DFT results

When Ca2Co2Ge2C (space group C2/m) is calculated with DFT-r2SCAN, the product of resistivity and electron mean free path along the least favourable axis is 55.5 ×10⁻¹⁶ Ω m². We ran DFT (LDA) on KGaGe (space group P63/mmc) and found that its lowest zone-center optical phonon frequency (negative if imaginary) is 42.55 1/cm. When CoZrB metallic glass (atomic ratio Co:Zr:B = 73:7:20) is calculated with DFT-r2SCAN (remark: a learned potential made the glass), the harmonic specific heat at 500 K is 0.457 J g⁻¹ K⁻¹ and the harmonic specific heat at 600 K is 0.465 J g⁻¹ K⁻¹. We ran r2SCAN+U on TiWO$_{5}$ (space group P2$_{1}$/c) and found that its K$_{0}$ is 131 GPa. We ran DFT-r2SCAN on cristobalite-type BPO$_{4}$ (space group I$\bar{4}$) (remark: signs depend on the cell's orientation) and found that its piezoelectric matrix element d$_{14}$ (strain-charge form) is 0.4 pC/N, its piezoelectric matrix element d$_{15}$ (strain-charge form) is 2.3 pC/N, its piezoelectric matrix element d$_{31}$ (strain-charge form) is 1.3 pC/N and its piezoelectric matrix element d$_{36}$ (strain-charge form) is 4.8 pC/N. We ran DFT-r2SCAN on FeRu$_{6}$Al$_{5}$ (space group Cmmm) and found that its logarithmic volume derivative of the magnetic moment is 1.22 and its bulk modulus under hydrostatic loading is 224 GPa. We ran HSE06 with spin–orbit coupling on Te$_{3}$Se$_{4}$ (space group C2/m) and found that its intrinsic thermopower along the third most conductive direction at 300 K is -4 μV/K, its intrinsic thermopower along the third most conductive direction at 600 K is -10 μV/K and its intrinsic thermopower along the third most conductive direction at 900 K is -10 μV/K. When holes in NaZnSiO3(OH) (space group P212121) is calculated with HSE06 with spin–orbit coupling, the Seebeck coefficient at 900 K and a carrier concentration of 1e+18 cm⁻³ is 825 μV/K, the Seebeck coefficient at 900 K and a carrier concentration of 1e+19 cm⁻³ is 627 μV/K, the Seebeck coefficient at 900 K and a carrier concentration of 1e+20 cm⁻³ is 429 μV/K and the Seebeck coefficient at 900 K and a carrier concentration of 1e+21 cm⁻³ is 232 μV/K. When CaMgCu$_{2}$Ga$_{2}$ (space group P$\bar{3}$m1) is calculated with DFT-r2SCAN, the calcium 3d density of states at the Fermi energy per eV per calcium atom is 0.41, the copper 3d density of states at the Fermi energy per eV per copper atom is 0.084, the gallium 4s density of states at the Fermi energy per eV per gallium atom is 0.034 and the gallium 4p density of states at the Fermi energy per eV per gallium atom is 0.57. We ran DFT-r2SCAN on Bi$_{2}$MgPdO$_{6}$ (space group P2$_{1}$/c) (temp. 300 K) and found that its cubic anharmonic force as a percentage of the harmonic force at classical thermal displacements is 15, its 100 × τ$_{4ph}$⁻¹/τ$_{total}$⁻¹ for heat-carrying modes is 6 and its tunnelling contribution as a percentage of thermal conductivity is 13. We ran DFT-HSE06 on a $\mathrm{H_{i}}$ center in Sc$_{2}$Se$_{3}$ (space group Fddd) and found that its (−1/+1) defect level above the top of the valence band is 1.30 eV and its (−1/+1) defect level below the bottom of the conduction band is 0.16 eV. When n-type carriers in ZnInGaTeSe$_{3}$ (space group P1) is calculated with HSE06 with spin–orbit coupling, the Seebeck coefficient at 300 K and a carrier concentration of 1e+18 cm⁻³ is -268 μV/K, the Seebeck coefficient at 300 K and a carrier concentration of 1e+19 cm⁻³ is -102 μV/K and the Seebeck coefficient at 300 K and a carrier concentration of 1e+20 cm⁻³ is -43 μV/K. When Mg$_{2}$NiGa (space group P6$_{3}$/mmc) is calculated with DFT-r2SCAN, the K$_{0}$ is 76 GPa. When HgCd3S4 (space group Pmn21) is calculated with r2SCAN and r2SCAN+rVV10, the ε$_{s}$ is 11. We ran PET-OMat-S (machine-learned potential) on Y3Si (space group R-3m) and found that its heat of formation is -0.2 eV/atom. When Na$_{4}$Li$_{5}$(BO$_{3}$)$_{3}$ (space group C2/c) is calculated with DFT-HSE06, the calculated smallest direct band-gap energy E$_{g}$,dir is 5.82 eV and the calculated E$_{g}$ (with SOC) is 5.80 eV. When ScZr$_{3}$Pd$_{12}$ (space group P4/mmm) is calculated with DFT-r2SCAN, the interband ε$_{2}$ at 0.5 eV is 1.8, the interband ε$_{2}$ at 0.75 eV is 2.8, the interband ε$_{2}$ at 1 eV is 4.6, the interband ε$_{2}$ at 1.25 eV is 8.6, the interband ε$_{2}$ at 1.5 eV is 17 and the interband ε$_{2}$ at 2 eV is 43. We ran r2SCAN+U on langasite-type Pb$_{3}$Mn$_{3}$(TeO$_{6}$)(PO$_{4}$)$_{2}$ and found that its 300 K effective density of valence-band states N$_{V}$ is 2.1e+20 cm⁻³, its splitting between the top valence band and the next same-spin band is 0.14 eV and its energy separation between the spin-up and spin-down valence-band maxima is 0.21 eV. When Li$_{5}$SiP$_{3}$ (space group Cc) is calculated with DFT-r2SCAN, the m$_{e}$* is 1.40 m_e. When YNiP (space group P63/mmc) is calculated with DFT-r2SCAN, the stiffness matrix element C$_{11}$ is 251 GPa, the stiffness matrix element C$_{12}$ is 104 GPa, the stiffness matrix element C$_{13}$ is 89.2 GPa, the stiffness matrix element C$_{33}$ is 159 GPa and the stiffness matrix element C$_{44}$ is 71.0 GPa. When Ca$_{6}$Co(CN$_{2}$)$_{2}$N$_{3}$ (space group P2$_{1}$2$_{1}$2) (temp. 600 K) is calculated with DFT-r2SCAN, the median v$_{g}$ of heat-carrying phonons along the κ$_{max}$ direction is 2.3 km s⁻¹. We ran r2SCAN+rVV10 on AgBi$_{2}$SnSe$_{5}$ (space group Cmc2$_{1}$) and found that its shear modulus G is 10.4 GPa, its Young's modulus E is 28.4 GPa, its Poisson's ratio is 0.37, its mass density is 7.10 g/cm³, its bulk modulus under hydrostatic loading is 36.7 GPa and its universal elastic anisotropy index is 2.0. When Sr2Pt4GeSb3 (space group P-4m2) is calculated with DFT-r2SCAN, the per-atom electron population of the occupied Sb(5s) states is 1.7, the centroid of the occupied Sb 5s PDOS (E$_{F}$ = 0) is -10.17 eV, the per-atom electron population of the occupied Sb(5p) states is 3.6 and the centroid of the occupied Sb 5p PDOS (E$_{F}$ = 0) is -3.96 eV. We ran r2SCAN with HSE06 band edges on a $\mathrm{Ru_{Si}}$ center in Si$_{2}$ON$_{2}$ (space group Cmc2$_{1}$) (at the chemical potential limit most favorable to the defect) and found that its midgap formation energy is 5.42 eV.